DFT results

crystal  space group  theory  result
rhombohedral SrCu2Ag  R3m  r²SCAN  volume 21.6 Å³ per atom
OsO2Br2  I4/mmm  r2SCAN+rVV10  E_form -0.67 eV atom⁻¹